First-principles data

| Formula | Space group | Method | Result |
|---|---|---|---|
| Hf2NiAsP | P63/mmc | r2SCAN | conventional cell volume 163.1 Å³; number of formula units Z 2 |
| niobium bismuth chloride (NbBiCl) | R3m | LDA | conventional cell volume (hexagonal axes, 9 atoms) 208.7 Å³ |
| titanium nitride (Ti4N) | Pmna | r2SCAN | volume of the conventional unit cell (Z = 2) 145.6 Å³ |
| Ba2SrCaTi4O12 | I4/mmm | BLYP | unit cell volume 513.6 Å³; number of formula units Z 2 |